formula & space group & theory & avg. NN distance (S) [Å] \\
\hline
Ca2SnS2O2 & Pbam, #55 & HSE06 & 2.433 \\